{"compound": "SnMgP", "space_group": "C2/m", "method": "r2SCAN+rVV10", "density of states at the Fermi energy including spin-orbit interaction [per eV per atom]": 0.00}
{"compound": "Sn2In2Sr3", "space_group": "C2/m", "method": "r2SCAN", "Im ε_inter at ħω = 0.5 eV": 11, "Im ε_inter at ħω = 0.75 eV": 13, "Im ε_inter at ħω = 1 eV": 12, "Im ε_inter at ħω = 1.25 eV": 13, "Im ε_inter at ħω = 1.5 eV": 18, "Im ε_inter at ħω = 2 eV": 16}
{"compound": "AlZnZr2", "space_group": "Amm2", "system": "(010)-oriented surface, 10.1 Å thick film", "method": "LDA", "electronic density of states near the Fermi level (within about 0.2 eV) [states/eV per atom]": 1.168}
{"compound": "In2Pt", "space_group": "Fm-3m", "method": "HSEsol", "lowest optical-branch frequency at the BZ center (negative for an imaginary mode) [cm-1]": 141.9}
{"compound": "P63/mmc K3P(0001) on P4/nmm BaHI(001)", "method": "r2SCAN+rVV10", "work of separation (WoS) [J m⁻²]": 0.195, "shortest interatomic distance across the interface [Å]": 3.58, "dipole-induced potential shift at the interface [eV]": -0.818}
{"compound": "LaScIr2Ga2", "space_group": "P-3m1", "method": "r2SCAN", "intensity reflection coefficient at 450 nm [%]": 50, "intensity reflection coefficient at 550 nm [%]": 59, "intensity reflection coefficient at 633 nm [%]": 58, "intensity reflection coefficient at 650 nm [%]": 58}
{"compound": "TcLiCsI6", "space_group": "P312", "method": "r2SCAN+rVV10", "energy separation to the next valence band of the same spin [eV]": 0.00}
{"compound": "V2ScYO8", "space_group": "I-4m2", "method": "r2SCAN + SOC", "spin splitting of the valence band [meV]": 0.00, "SOC-induced conduction-band spin splitting [meV]": 0.00}